Calculated properties

Crystal	Space group	Functional	Result
orthorhombic GeSF2	Pnna	r2SCAN+rVV10	pressure coefficient of the band gap dE_g/dP -140 meV/GPa; theoretical change in band gap per unit volumetric strain 1.56 eV; theoretical dE_g^dir/d ln V 1.56 eV; bulk modulus −V(∂P/∂V) 11.2 GPa
rhombohedral C21H15BiO6	R3	r2SCAN+rVV10	pressure coefficient of the band gap dE_g/dP -144 meV/GPa; theoretical change in band gap per unit volumetric strain 2.19 eV; theoretical dE_g^dir/d ln V 2.22 eV; bulk modulus −V(∂P/∂V) 15.2 GPa
tetragonal Bi2Ba4O	I4/mmm	r2SCAN+rVV10	pressure coefficient of the band gap dE_g/dP -45.5 meV/GPa; theoretical change in band gap per unit volumetric strain 1.69 eV; theoretical dE_g^dir/d ln V 1.69 eV; bulk modulus −V(∂P/∂V) 37.1 GPa
Tl2PtCl6	Fm-3m	r2SCAN+rVV10	pressure coefficient of the band gap dE_g/dP -121 meV/GPa; theoretical change in band gap per unit volumetric strain 3.00 eV; theoretical dE_g^dir/d ln V 2.89 eV; bulk modulus −V(∂P/∂V) 24.8 GPa
orthorhombic Mn2Ba2O5	Pbam	r2SCAN+U	pressure coefficient of the band gap dE_g/dP 7.8 meV/GPa; theoretical change in band gap per unit volumetric strain -0.91 eV; theoretical dE_g^dir/d ln V -1.06 eV; d(log moment)/d(log volume) 0.23; bulk modulus −V(∂P/∂V) 117 GPa